First-principles data

With optB88-vdW, we obtain for BaCu2P2 (space group I4/mmm) a cell volume V of 193.7 Å³, a number of formula units Z of 2 and a volume per atom of 19.37 Å³.